Within r2SCAN+SOC, Zn3Al (space group Pm-3m) is found to have a volume of the unit cell of 59.40 Å³, a number of formula units Z of 1 and a volume per atom of 14.85 Å³. Within HSE06+D3, CaGeBr4 (space group R-3m) is found to have a volume of the unit cell (hexagonal axes) of 1073 Å³ and a number of atoms in the cell of 36.